Compound & Space group & Functional & Bulk resistivity times mean free path along the axis where the product is largest [×10⁻¹⁶ Ω m²] \\
\hline
Ti2Rh2Zn & Immm & r2SCAN & 15.6 \\